Task: estimate the DFT (r2SCAN) result for La2ZnZrO6 [R-3].
Answer: La-site Vzz 17.4 ×10²¹ V/m², asymmetry parameter η of the La EFG tensor 0.00, magnitude of CQ(La) 86.6 MHz, highest ν_NQR(La) 18.6 MHz, Zn-site Vzz 1.34 ×10²¹ V/m² and asymmetry parameter η of the Zn EFG tensor 0.00

Task: estimate the DFT (r2SCAN) result for Y2RhB6 [Pbam].
Answer: Rh-site Vzz -3.21 ×10²¹ V/m² and asymmetry parameter η of the Rh EFG tensor 0.29

Q: What does DFT (r2SCAN) give for Sc3Rh2PtGa3 [P-62m]?
A: The Sc-site Vzz is 1.04 ×10²¹ V/m², the asymmetry parameter η of the Sc EFG tensor is 0.56, the magnitude of CQ(Sc) is 5.55 MHz, the highest ν_NQR(Sc) is 1.15 MHz, the Rh-site Vzz is 12.4 ×10²¹ V/m² and the asymmetry parameter η of the Rh EFG tensor is 0.00.

Q: What does r²SCAN+U give for TlV(SO4)2 [P-3]?
A: The Tl-site Vzz is 6.46 ×10²¹ V/m², the asymmetry parameter η of the Tl EFG tensor is 0.00, the V-site Vzz is 7.45 ×10²¹ V/m², the asymmetry parameter η of the V EFG tensor is 0.00, the magnitude of CQ(V) is 9.37 MHz and the highest ν_NQR(V) is 2.01 MHz.

Q: What does r²SCAN+rVV10 give for Ag2TiTe3 [P21/m]?
A: The Ti-site Vzz is 2.34 ×10²¹ V/m², the asymmetry parameter η of the Ti EFG tensor is 0.94, the magnitude of CQ(Ti) is 14.0 MHz and the highest ν_NQR(Ti) is 2.72 MHz.

Task: estimate the DFT (r2SCAN) result for AgZnGa4 [P2/c].
Answer: Ag-site Vzz 2.12 ×10²¹ V/m², asymmetry parameter η of the Ag EFG tensor 0.03, Zn-site Vzz -2.54 ×10²¹ V/m², asymmetry parameter η of the Zn EFG tensor 0.36, magnitude of CQ(Zn) 7.48 MHz and highest ν_NQR(Zn) 2.19 MHz

Task: estimate the r²SCAN+rVV10 result for CaAg2SiTe4 [I-42m].
Answer: Ag-site Vzz 2.53 ×10²¹ V/m², asymmetry parameter η of the Ag EFG tensor 0.00, Ca-site Vzz 3.50 ×10²¹ V/m², asymmetry parameter η of the Ca EFG tensor 0.00, magnitude of CQ(Ca) 3.45 MHz and highest ν_NQR(Ca) 0.740 MHz

Task: estimate the DFT (r2SCAN) result for LiGaSe2 [Pna21].
Answer: Li-site Vzz 0.03 ×10²¹ V/m², asymmetry parameter η of the Li EFG tensor 0.46, magnitude of CQ(Li) 0.029 MHz, highest ν_NQR(Li) 0.015 MHz, Ga-site Vzz -0.58 ×10²¹ V/m² and asymmetry parameter η of the Ga EFG tensor 0.17

Q: What does r²SCAN+U+rVV10 give for Rb3Tl3CrBr8 [C2/m]?
A: The Cr-site Vzz is -7.32 ×10²¹ V/m², the asymmetry parameter η of the Cr EFG tensor is 0.01, the magnitude of CQ(Cr) is 26.5 MHz and the highest ν_NQR(Cr) is 13.3 MHz.

Q: What does DFT (r2SCAN) give for Zr5Sb [C2/m]?
A: The Sb-site Vzz is -5.07 ×10²¹ V/m², the asymmetry parameter η of the Sb EFG tensor is 0.33, the magnitude of CQ(Sb) is 66.6 MHz and the highest ν_NQR(Sb) is 19.6 MHz.

Task: estimate the DFT (r2SCAN) result for CeHf7O16 [P1].
Answer: Ce-site Vzz -10.6 ×10²¹ V/m² and asymmetry parameter η of the Ce EFG tensor 0.80

Q: What does r²SCAN+rVV10 give for BaMnS2 [P4/nmm]?
A: The Ba-site Vzz is 0.56 ×10²¹ V/m², the asymmetry parameter η of the Ba EFG tensor is 0.41, the magnitude of CQ(Ba) is 3.22 MHz, the highest ν_NQR(Ba) is 1.65 MHz, the Mn-site Vzz is -0.124 ×10²¹ V/m² and the asymmetry parameter η of the Mn EFG tensor is 0.81.

Task: estimate the r²SCAN+U result for CuU3O10 [P-1].
Answer: Cu-site Vzz -19.2 ×10²¹ V/m², asymmetry parameter η of the Cu EFG tensor 0.13, magnitude of CQ(Cu) 102 MHz and highest ν_NQR(Cu) 51.3 MHz

Task: estimate the r²SCAN+rVV10 result for Cs2Sn2Sb2Te [C2/m].
Answer: Cs-site Vzz 7.12 ×10²¹ V/m², asymmetry parameter η of the Cs EFG tensor 0.45, magnitude of CQ(Cs) 0.591 MHz, highest ν_NQR(Cs) 0.124 MHz, Sn-site Vzz -1.85 ×10²¹ V/m² and asymmetry parameter η of the Sn EFG tensor 0.12

Q: What does r²SCAN+rVV10 give for Ca2AuSb [P4/mmm]?
A: The Ca-site Vzz is -0.66 ×10²¹ V/m², the asymmetry parameter η of the Ca EFG tensor is 0.96, the magnitude of CQ(Ca) is 0.649 MHz, the highest ν_NQR(Ca) is 0.125 MHz, the Sb-site Vzz is 6.69 ×10²¹ V/m² and the asymmetry parameter η of the Sb EFG tensor is 0.00.

Task: estimate the DFT (r2SCAN) result for Zr4Bi3 [I-43d].
Answer: Zr-site Vzz 3.63 ×10²¹ V/m², asymmetry parameter η of the Zr EFG tensor 0.00, magnitude of CQ(Zr) 15.5 MHz, highest ν_NQR(Zr) 4.64 MHz, Bi-site Vzz 8.31 ×10²¹ V/m² and asymmetry parameter η of the Bi EFG tensor 0.00

Task: estimate the DFT (r2SCAN) result for YNbGa [P4/nmm].
Answer: Ga-site Vzz -1.79 ×10²¹ V/m², asymmetry parameter η of the Ga EFG tensor 0.00, magnitude of CQ(Ga) 7.41 MHz and highest ν_NQR(Ga) 3.70 MHz

Task: estimate the r²SCAN+rVV10 result for LiAl2(OH)6Br [P63/mcm].
Answer: Li-site Vzz 0.056 ×10²¹ V/m², asymmetry parameter η of the Li EFG tensor 0.00, magnitude of CQ(Li) 0.054 MHz, highest ν_NQR(Li) 0.027 MHz, Al-site Vzz 0.144 ×10²¹ V/m² and asymmetry parameter η of the Al EFG tensor 0.00

Q: What does DFT (r2SCAN) give for La2YPdPt2Sn3 [Amm2]?
A: The Pd-site Vzz is 1.18 ×10²¹ V/m², the asymmetry parameter η of the Pd EFG tensor is 0.13, the magnitude of CQ(Pd) is 18.9 MHz and the highest ν_NQR(Pd) is 5.64 MHz.

Task: estimate the DFT (r2SCAN) result for ZrRh5In2 [I4/mmm].
Answer: Zr-site Vzz -0.73 ×10²¹ V/m², asymmetry parameter η of the Zr EFG tensor 0.00, magnitude of CQ(Zr) 3.09 MHz, highest ν_NQR(Zr) 0.927 MHz, In-site Vzz -5.16 ×10²¹ V/m² and asymmetry parameter η of the In EFG tensor 0.00

Task: estimate the DFT (r2SCAN) result for Sc4Ni2RuGa [R-3m].
Answer: Ni-site Vzz -0.77 ×10²¹ V/m², asymmetry parameter η of the Ni EFG tensor 0.00, magnitude of CQ(Ni) 3.01 MHz, highest ν_NQR(Ni) 1.50 MHz, Ru-site Vzz 1.38 ×10²¹ V/m² and asymmetry parameter η of the Ru EFG tensor 0.00

Task: estimate the r²SCAN+rVV10 result for C10H8Br2CdI2N2 [P21/c].
Answer: I-site Vzz -21.4 ×10²¹ V/m², asymmetry parameter η of the I EFG tensor 0.14, magnitude of CQ(I) 357 MHz, highest ν_NQR(I) 107 MHz, Br-site Vzz 76.8 ×10²¹ V/m² and asymmetry parameter η of the Br EFG tensor 0.07

Q: What does r²SCAN+rVV10 give for GaSiS3 [P-31m]?
A: The Ga-site Vzz is -0.72 ×10²¹ V/m², the asymmetry parameter η of the Ga EFG tensor is 0.00, the magnitude of CQ(Ga) is 2.96 MHz, the highest ν_NQR(Ga) is 1.48 MHz, the Si-site Vzz is -3.82 ×10²¹ V/m² and the asymmetry parameter η of the Si EFG tensor is 0.00.

Q: What does r²SCAN+rVV10 give for NaBaScCl6 [P-31c]?
A: The Cl-site Vzz is 5.48 ×10²¹ V/m², the asymmetry parameter η of the Cl EFG tensor is 0.41, the magnitude of CQ(Cl) is 10.8 MHz and the highest ν_NQR(Cl) is 5.56 MHz.

Task: estimate the DFT (r2SCAN) result for Cm6TeO12 [R-3].
Answer: Te-site Vzz 2.89 ×10²¹ V/m² and asymmetry parameter η of the Te EFG tensor 0.02

Q: What does DFT (r2SCAN) give for ScMgPd2Ga2 [P-3m1]?
A: The Sc-site Vzz is -1.27 ×10²¹ V/m², the asymmetry parameter η of the Sc EFG tensor is 0.00, the magnitude of CQ(Sc) is 6.75 MHz, the highest ν_NQR(Sc) is 1.45 MHz, the Mg-site Vzz is -0.43 ×10²¹ V/m² and the asymmetry parameter η of the Mg EFG tensor is 0.00.

Q: What does r²SCAN+rVV10 give for La6GeS4 [Cmcm]?
A: The Ge-site Vzz is -7.68 ×10²¹ V/m², the asymmetry parameter η of the Ge EFG tensor is 0.40, the magnitude of CQ(Ge) is 36.4 MHz and the highest ν_NQR(Ge) is 5.99 MHz.

Q: What does DFT (r2SCAN) give for Rb3CeAc3O8 [R-3m]?
A: The Ac-site Vzz is 54.7 ×10²¹ V/m² and the asymmetry parameter η of the Ac EFG tensor is 0.34.

Task: estimate the r²SCAN+rVV10 result for Pb2MgSnS5 [Cmc21].
Answer: Mg-site Vzz -0.37 ×10²¹ V/m², asymmetry parameter η of the Mg EFG tensor 0.91, magnitude of CQ(Mg) 1.77 MHz, highest ν_NQR(Mg) 0.475 MHz, Sn-site Vzz -10.1 ×10²¹ V/m² and asymmetry parameter η of the Sn EFG tensor 0.25

Task: estimate the DFT (r2SCAN) result for La2Pd4GaSb3 [P-4m2].
Answer: La-site Vzz -3.25 ×10²¹ V/m², asymmetry parameter η of the La EFG tensor 0.72, magnitude of CQ(La) 16.2 MHz, highest ν_NQR(La) 3.28 MHz, Ga-site Vzz -6.39 ×10²¹ V/m² and asymmetry parameter η of the Ga EFG tensor 0.00

Task: estimate the DFT (r2SCAN) result for TlAgTeF6 [P3].
Answer: Tl-site Vzz -1.64 ×10²¹ V/m², asymmetry parameter η of the Tl EFG tensor 0.00, Ag-site Vzz 11.3 ×10²¹ V/m², asymmetry parameter η of the Ag EFG tensor 0.00, Te-site Vzz -30.9 ×10²¹ V/m² and asymmetry parameter η of the Te EFG tensor 0.00

Q: What does DFT (r2SCAN) give for CaCu3Si2 [C2/m]?
A: The Ca-site Vzz is -0.26 ×10²¹ V/m², the asymmetry parameter η of the Ca EFG tensor is 0.15, the magnitude of CQ(Ca) is 0.260 MHz and the highest ν_NQR(Ca) is 0.056 MHz.